Simulation summary

## Ga₂B₂N₃As (space group No. 25)
DFT-LDA results
conventional cell volume: 107.8 Å³
number of formula units Z: 1
volume per atom: 13.48 Å³

## GaAl₂BSb₄ (space group No. 160)
PET-OMat-S (machine-learned potential) results
conventional cell volume (hexagonal axes): 652.7 Å³
number of atoms in the cell: 24

## barium tantalum selenide (Ba₃TaSe₆) (space group No. 12)
DFT (PBEsol) results
unit-cell volume: 609.9 Å³
number of formula units Z: 2

## tin hafnium fluoride (Sn₃HfF₁₀) (space group No. 47)
DFT (PBE) results
unit cell volume: 196.3 Å³
number of atoms in the cell: 14
volume per atom: 14.02 Å³

## SrGaTaO5 (space group C2/c)
DFT (PBEsol) results
unit cell volume: 434.6 Å³
number of atoms in the cell: 32

## copper indium gallium selenide (Cu₂InGaSe₄) (space group No. 121)
hybrid DFT (HSE06) results
cell volume V: 375.1 Å³
number of formula units Z: 2

## ZrTiAu (space group I4mm)
DFT (r2SCAN) results
unit cell volume: 114.1 Å³
number of formula units Z: 2

## zirconium sulfide (ZrS) (space group No. 129)
DFT (r2SCAN) results
conventional cell volume (4 atoms): 72.04 Å³

## millerite (NiS)
DFT (r2SCAN) results
conventional cell volume (hexagonal axes): 244.8 Å³
number of atoms in the cell: 18

## HfTaS₃Se (space group No. 156)
DFT-LDA results
volume of the conventional unit cell: 119.1 Å³
number of formula units Z: 1

## yttrium lutetium silicide (Y₃LuSi₄) (space group No. 8)
hybrid DFT (HSE06) results
unit cell volume (Z = 4): 681.3 Å³

## calcium aluminum silicide (CaAl₂Si₂) (space group No. 164)
r2SCAN+rVV10 results
unit cell volume: 104.6 Å³
number of atoms in the cell: 5